Simulation summary

crystal & space group & functional & result \\
\hline
Sc$_2$GaAl & Amm2 & r²SCAN & cell volume V 158.2 Å³; number of formula units Z 2 \\
NbCu3 & P4/mmm & SG4 & unit cell volume 51.92 Å³; number of atoms in the cell 4 \\
Pb$_3$Sb$_2$S$_4$Te$_2$ & R-3m & BEEF-vdW & conventional cell volume (hexagonal axes) 978.0 Å³; number of atoms in the cell 33 \\
CoGa$_2$Al$_6$ & P-62m & r²SCAN & unit cell volume 140.8 Å³; number of atoms in the cell 9; volume per atom 15.64 Å³ \\